[r2SCAN] BaPd2Si in #194: ρλ along the worst axis = 142 ×10⁻¹⁶ Ω m²
[r2SCAN+U] K11Mn4O16 in #121: Js = 0.15 T, Fermi-level spin polarization = 100 %